Calculated properties

BaCe2O4 in Pnma by r²SCAN+U → elastic constant C11 126 GPa, elastic constant C12 66.7 GPa, elastic constant C13 54.7 GPa, elastic constant C22 213 GPa, elastic constant C23 80.3 GPa, elastic constant C33 162 GPa
VFePd6 in P4/mmm by r2SCAN → elastic constant C11 251 GPa, elastic constant C12 157 GPa, elastic constant C13 155 GPa, elastic constant C33 243 GPa, elastic constant C44 110 GPa, elastic constant C66 112 GPa
Mg2PtGa6 in C2/m by r2SCAN → elastic constant C46 -5.8 GPa
C12H10N2O5Pb in Cc by r²SCAN+rVV10 → elastic constant C44 4.7 GPa, elastic constant C55 13.8 GPa, elastic constant C66 13.9 GPa, elastic constant C15 -0.5 GPa, elastic constant C25 -2.2 GPa, elastic constant C35 4.7 GPa